We ran r²SCAN on Fe2Ge3 in P-4c2, tetragonal and found that its me* is 0.78 m₀. We ran r²SCAN on Sr(NO2)2·H2O in P21, monoclinic and found that its hole band mass in a direction inclined at 3° to [001] is 33 m₀. We ran r²SCAN on Pd3Mg2P2 in C2/m, monoclinic and found that its DOS at the Fermi level is 0.35 per eV per atom. When Fe2ZrB2 in I4/mmm, tetragonal is calculated with r2SCAN+SOC, the m_orb(Zr) for M ∥ c is 0.001 μ_B.